Computed values

| compound | symmetry | theory | result |
|---|---|---|---|
| triclinic Li$_{2}$Ni$_{2}$F$_{9}$ (lithium nickel fluoride) | No. 1 | r²SCAN+U | conventional cell volume (13 atoms) 132.6 Å³; volume per atom 10.20 Å³ |
| rhombohedral AlAg intermetallic | No. 166 | DFT (PBEsol) | unit-cell volume (hexagonal axes) 97.23 Å³; number of formula units Z 3 |
| monoclinic IrCu$_{5}$ intermetallic | No. 12 | r2SCAN meta-GGA | unit cell volume (12 atoms) 144.7 Å³ |
| tetragonal SnCd$_{7}$S$_{2}$Se$_{6}$ | No. 99 | rev-vdW-DF2 | cell volume 367.1 Å³; number of atoms in the cell 16; volume per atom 22.95 Å³ |
| Cs2AgZnF6 | P42/mnm | r2SCAN meta-GGA | unit cell volume 332.2 Å³; number of formula units Z 2 |
| Sn2Si3 | R3m | PET-OMat-S (machine-learned potential) | unit cell volume (hexagonal axes, 30 atoms) 784.1 Å³ |
| orthorhombic GaP (gallium phosphide) | No. 36 | DFT (PBEsol) | conventional cell volume (8 atoms) 160.7 Å³ |
| Hf3Si3N8 | C2 | r2SCAN meta-GGA | cell volume V 324.7 Å³; number of atoms in the cell 28; volume per atom 11.60 Å³ |